Formula	Symmetry	Method	Result
CsS$_{2}$O$_{4}$	P2$_{1}$/c, #14	r2SCAN	5p orbital population per Cs atom (occupied states) 6.0; Cs 5p-band center vs. VBM (occupied states) -6.12 eV; 3p orbital population per S atom (occupied states) 2.4; S 3p-band center vs. VBM (occupied states) -4.26 eV; 2p orbital population per O atom (occupied states) 4.8; O 2p-band center vs. VBM (occupied states) -3.34 eV
VMnGa$_{2}$	P4/mmm, #123	r2SCAN	4p orbital population per Ga atom (occupied states) 2.5; gallium 4p band centre (filled states only, Fermi level at zero) -3.97 eV